{"compound": "ordered Hg0.5Cd0.5Te", "space_group": "P3m1, No. 156", "system": "electron carriers", "method": "r²SCAN + spin-orbit coupling", "remark": "The undoped crystal's own electrons and holes change the coefficient by 10 μV/K or more up to 10¹⁸ per cm³ at 600 K and up to 10¹⁹ at 900 K, and the second set's often at heavier doping and lower temperature too. Those values hang on the gap, and on giving electrons and holes the same relaxation time. r2SCAN usually makes a gap too narrow. HSE06 gives these bands a gap of 0.34 eV", "Seebeck coefficient at 600 K (doping 1e+18 per cm³) [μV/K]": -97, "Seebeck coefficient at 600 K (doping 1e+19 per cm³) [μV/K]": -79}
{"compound": "Rh3Zn2", "space_group": "P4/mmm, No. 123", "method": "r2SCAN", "mean Bader basin volume (Rh) [Å³]": 15.5, "mean Bader basin volume (Zn) [Å³]": 10.3}
{"compound": "VRh", "space_group": "Cmmm, No. 65", "method": "r2SCAN", "remark": "metallic, and in good metals electrons carry most of the heat", "electronic thermal conductivity by Wiedemann Franz at 300 K [W/(m K)]": 41, "bulk over shear modulus": 2.28, "longitudinal sound speed [km/s]": 6.14, "transverse sound speed [km/s]": 3.23, "mean sound speed [km/s]": 3.61, "Debye temperature [K]": 452, "minimum lattice thermal conductivity [W/(m K)]": 1.2}
{"compound": "SrNi2Sb2", "space_group": "I4/mmm, No. 139", "method": "r2SCAN", "resistivity times mean free path along worst axis [×10⁻¹⁶ Ω m²]": 15.5}
{"compound": "Rb2PuO2Cl4", "space_group": "C2/m, No. 12", "system": "+1.6% (001) biaxial strain", "method": "PBEsol", "largest spin moment on one atom [μB]": 1.629, "energy relative to the unstrained cell [meV/atom]": 0.969, "mean in-plane stress, positive in tension [GPa]": 0.357}
{"compound": "Li3Sb", "space_group": "Pm-3n, No. 223", "method": "PBEsol", "remark": "without LO-TO splitting", "highest zone-center phonon frequency [cm⁻¹]": 490}
{"compound": "ilmenite-type ZnSnO3", "system": "electron carriers", "method": "r²SCAN + spin-orbit coupling", "Seebeck coefficient at 300 K (doping 1e+18 per cm³) [μV/K]": -304, "Seebeck coefficient at 300 K (doping 1e+19 per cm³) [μV/K]": -128, "Seebeck coefficient at 300 K (doping 1e+20 per cm³) [μV/K]": -34}
{"compound": "CaYCu2Si4", "space_group": "Amm2, No. 38", "method": "r2SCAN", "unscreened plasma energy of free electrons [eV]": 3.94, "least unscreened plasma energy over polarisations [eV]": 2.41, "lowest plasmon [eV]": 16.03, "sunlight absorbed by an opaque piece [%]": 44, "daylight through a 10 nm film [%]": 23, "width of hyperbolic range [eV]": 0.00}